Within a search for surface states (r2SCAN), Ga3AlN4 in Amm2 (remark: a learned potential puts a cut that couldn't be used 1.03 J/m² lower) is found to have a calculated in-gap extent of occupied surface states above the bulk VBM of 0.12 eV and a calculated extension of empty surface states into the gap from the conduction band edge of 0.39 eV.